First-principles data

CrAl5 (space group P-62m) | optB88-vdW | unit cell volume: 89.85 Å³ | number of formula units Z: 1 | volume per atom: 14.97 Å³
Sr2Ag3GaGe4 (space group P-4m2) | r²SCAN | unit cell volume: 215.4 Å³ | number of formula units Z: 1
Mn3FeAsSe3 (space group Cm) | r²SCAN | unit cell volume: 382.4 Å³ | number of formula units Z: 2
Bi4O4TeSe (space group Cmmm) | GGA-PBEsol | unit cell volume: 381.7 Å³ | number of formula units Z: 2 | volume per atom: 19.09 Å³
Li2TlICl2 (space group I-42m) | DFT-LDA | unit cell volume (Z = 4): 586.9 Å³ | volume per atom: 24.45 Å³
sinoite (Si2N2O) | PET-OMat-S (machine-learned potential) | unit cell volume: 243.2 Å³ | number of formula units Z: 4 | volume per atom: 12.16 Å³
CoNi3GaGe3 (space group R3) | r²SCAN | unit cell volume (hexagonal axes, 24 atoms): 296.2 Å³
Zr2IrGa3 (space group R-3m) | GGA-PBEsol | unit cell volume (hexagonal axes, 18 atoms): 295.8 Å³
Mg3InGaO6 (space group R3m) | GGA-PBEsol | unit cell volume (hexagonal axes): 389.6 Å³ | number of atoms in the cell: 33
Zn2Ga2O5 (space group R3m) | r²SCAN | unit cell volume (hexagonal axes, 27 atoms): 294.0 Å³ | volume per atom: 10.89 Å³
MnCoF6 (space group R-3) | GGA-PBEsol (remark: not the ground state) | unit cell volume (hexagonal axes): 289.8 Å³ | number of formula units Z: 3 | volume per atom: 12.07 Å³
NaIBr6 (space group P-1) | r²SCAN | unit cell volume (8 atoms): 319.8 Å³ | volume per atom: 39.97 Å³